Crystal & Symmetry & experiment & Theory & Result \\
\hline
Nb$_{2}$O$_{9}$Sr$_{4}$ & C2/c, No. 15 & - & r2SCAN & effective mass of holes in the [10$\bar{1}$] direction 8.7 m_0; hole effective mass along [010] 23 m_0 \\
ordered CsI$_{0.5}$Br$_{0.5}$ & R$\bar{3}$m, No. 166 & - & r2SCAN+rVV10 & basal-plane hole effective mass 3.9 m_0; effective hole mass along the crystallographic c axis 14 m_0 \\
CuNa$_{5}$O$_{2}$Te & P4/mmm, No. 123 & - & r2SCAN & basal-plane hole effective mass 3.9 m_0; effective hole mass along the crystallographic c axis 1.7 m_0 \\
C$_{18}$H$_{28}$F$_{6}$O$_{6}$Zn & P$\bar{1}$, No. 2 & - & r2SCAN+rVV10 & hole effective mass m$_{h}$* at 7° to the [11$\bar{1}$] axis 8.2 m_0; valence-band hole effective mass at an angle of 24° to a 38 m_0 \\
F$_{5}$Fe$_{6}$O$_{7}$ & C2, No. 5 & - & r2SCAN+U & hole effective mass along [010] 0.91 m_0; effective mass of holes in the [10$\bar{1}$] direction 2.0 m_0; hole effective mass m$_{h}$* at 13° to the [101] axis 11 m_0 \\
Ba$_{3}$S$_{6}$ScY & R$\bar{3}$c, No. 167 & - & r2SCAN+rVV10 & basal-plane hole effective mass 2.6 m_0; effective hole mass along the crystallographic c axis 2.8 m_0 \\
Ag$_{2}$Cl$_{6}$Ru & P$\bar{1}$, No. 2 & - & r2SCAN+rVV10 & hole effective mass m$_{h}$* at 5° to the [10$\bar{1}$] axis 2.1 m_0; hole effective mass m$_{h}$* at 21° from the b* axis 2.8 m_0; hole effective mass m$_{h}$* at 3° to the [111] axis 25 m_0 \\
Br$_{2}$CaI$_{2}$Na$_{2}$ & C2/m, No. 12 & - & r2SCAN+rVV10 & hole effective mass along [010] 0.56 m_0; valence-band hole effective mass at an angle of 5° to a 2.0 m_0; hole effective mass at 5° from the c* axis 12 m_0 \\
Ag$_{3}$BS$_{3}$ & C2/c, No. 15 & - & r2SCAN & hole effective mass along [010] 0.83 m_0; hole effective mass m$_{h}$* at 7° from the (100) normal 1.3 m_0; m$_{h}$ at 7° to [001] 7.0 m_0 \\
C$_{19}$H$_{15}$BrO$_{3}$ & P$\bar{1}$, No. 2 & - & r2SCAN+rVV10 & hole effective mass m$_{h}$* at 18° to the [1$\bar{1}$0] axis 2.2 m_0; effective mass of holes in the [110] direction 3.3 m_0 \\
BS$_{6}$Sc$_{3}$ & Cmc2$_{1}$, No. 36 & - & r2SCAN & m$_{h}$* along a 0.46 m_0; effective hole mass along the crystallographic c axis 1.0 m_0; hole effective mass along [010] 2.0 m_0 \\
Cl$_{6}$CsHoSn & P312, No. 149 & - & r2SCAN+rVV10 & basal-plane hole effective mass 7.0 m_0; effective hole mass along the crystallographic c axis 33 m_0 \\
K2NiF4-type Ba$_{2}$O$_{4}$Sn & - & - & r2SCAN & basal-plane hole effective mass 2.7 m_0; effective hole mass along the crystallographic c axis 1.7 m_0 \\
Cs$_{2}$F$_{4}$OPo & Cmcm, No. 63 & - & r2SCAN & m$_{h}$* along a 4.5 m_0; effective hole mass along the crystallographic c axis 17 m_0 \\
CsCuO$_{8}$S$_{2}$ & P$\bar{1}$, No. 2 & - & r2SCAN & hole effective mass m$_{h}$* at 4° from [010] 4.3 m_0; hole effective mass m$_{h}$* at 5° from the (100) normal 10 m_0 \\
Rb3Ho2TmO6 & C2/m & - & r2SCAN & m$_{h}$* along a 1.9 m_0; hole effective mass along [010] 2.0 m_0; hole effective mass m$_{h}$* normal to the (001) plane 3.5 m_0 \\
Rb2MgMnCl6 & R-3m & - & r2SCAN+U+rVV10 & basal-plane hole effective mass 2.5 m_0 \\
LTT NiO$_{4}$Pr$_{2}$ & - & - & r2SCAN+U & basal-plane hole effective mass 0.76 m_0 \\
Bi$_{2}$CoO$_{6}$Ti & R3, No. 146 & - & r2SCAN+U & basal-plane hole effective mass 2.9 m_0 \\
Ag$_{2}$NpS$_{6}$Sc$_{2}$ & C2/m, No. 12 & - & r2SCAN & m$_{h}$ at 17° to [001] 0.97 m_0; hole effective mass m$_{h}$* at 17° from the (100) normal 1.6 m_0; hole effective mass along [010] 1.8 m_0 \\
C$_{28}$H$_{26}$N$_{4}$NiS$_{4}$ & P$\bar{1}$, No. 2 & - & r2SCAN+rVV10 & m$_{h}$* along a 4.4 m_0 \\
Ba$_{2}$S$_{6}$Th & P4$_{2}$/nmc, No. 137 & - & r2SCAN+rVV10 & basal-plane hole effective mass 0.65 m_0 \\
C$_{14}$H$_{12}$N$_{2}$O$_{3}$ & Cc, No. 9 & - & r2SCAN+rVV10 & hole effective mass at 2° from the c* axis 1.4 m_0; valence-band hole effective mass at an angle of 2° to a 46 m_0 \\
O$_{4}$PSb & Pnma, No. 62 & - & r2SCAN+rVV10 & hole effective mass along [010] 0.46 m_0; effective hole mass along the crystallographic c axis 0.95 m_0; m$_{h}$* along a 4.4 m_0 \\
P$_{2}$Se$_{6}$Sr$_{2}$ & R$\bar{3}$, No. 148 & - & r2SCAN+rVV10 & basal-plane hole effective mass 0.88 m_0; effective hole mass along the crystallographic c axis 1.4 m_0 \\
C$_{8}$H$_{10}$Cl$_{2}$N$_{6}$Zn & C2/c, No. 15 & - & r2SCAN+rVV10 & hole effective mass along [010] 3.2 m_0; valence-band hole effective mass at an angle of 3° to a 4.1 m_0 \\
O$_{12}$P$_{3}$TiWZn & R3c, No. 161 & - & r2SCAN+U & basal-plane hole effective mass 5.9 m_0; effective hole mass along the crystallographic c axis 5.8 m_0 \\
C20H34N6NiO4 & P-1 & - & r2SCAN+rVV10 & hole effective mass m$_{h}$* at 7° to the [110] axis 38 m_0 \\
CuInS2 & R3m & CuInS2 (roquesite, I-42d): hole mass = 1.3 m_e (Hall effect) & r2SCAN & basal-plane hole effective mass 0.68 m_0; effective hole mass along the crystallographic c axis 6.6 m_0 \\
AgO$_{3}$Te & P2$_{1}$/m, No. 11 & - & r2SCAN & hole effective mass m$_{h}$* at 4° to the [10$\bar{1}$] axis 2.0 m_0; hole effective mass m$_{h}$* at 18° to the [101] axis 4.8 m_0; hole effective mass along [010] 13 m_0 \\